DFT results

| crystal | space group | functional | result |
|---|---|---|---|
| Zn<sub>2</sub>SeTe | P3m1, No. 156 | Stillinger-Weber (force field) | volume of the unit cell 102.6 Å³; number of formula units Z 1; volume per atom 25.64 Å³ |
| rubidium gold telluride RbAu<sub>3</sub>Te<sub>2</sub> | P-3m1, No. 164 | r2SCAN | volume of the unit cell 204.8 Å³; number of formula units Z 1 |
| Pd<sub>8</sub>GeSi<sub>3</sub> | Pm, No. 6 | PET-OMat-S (machine-learned potential) | volume of the unit cell 176.9 Å³; number of formula units Z 1 |
| MnNi12Si12 | Pmmm | r2SCAN | volume of the unit cell 302.2 Å³; number of formula units Z 1 |
| RbIr<sub>4</sub>GaAl<sub>2</sub>Ge | P4/nmm, No. 129 | r²SCAN+rVV10 | volume of the unit cell (Z = 4) 625.3 Å³ |
| Mo3VSe3Te5 | P3m1 | r²SCAN+rVV10 | volume of the unit cell 286.2 Å³; number of formula units Z 1; volume per atom 23.85 Å³ |
| SiC (carborundum) | P3m1, No. 156 | PET-OMat-S (machine-learned potential) | volume of the unit cell 65.52 Å³; number of atoms in the cell 6 |
| Ca<sub>3</sub>MgSi<sub>4</sub>O<sub>12</sub> | Ia-3, No. 206 | r2SCAN | volume of the unit cell 1662 Å³; number of atoms in the cell 160 |
| scandium ruthenium carbide Sc<sub>3</sub>RuC<sub>4</sub> | Immm, No. 71 | r2SCAN | volume of the unit cell 184.0 Å³; number of formula units Z 2 |
| LaFAt2 | R3m | rVV10 | volume of the unit cell (hexagonal axes) 398.9 Å³; number of formula units Z 3 |
| In<sub>4</sub>As<sub>3</sub>N | P-43m, No. 215 | MACE-MPA-0 (machine-learned potential) | volume of the unit cell (8 atoms) 203.3 Å³ |
| intermetallic Co<sub>4</sub>Rh<sub>5</sub>Pt | C222<sub>1</sub>, No. 20 | r2SCAN | volume of the unit cell (40 atoms) 519.6 Å³ |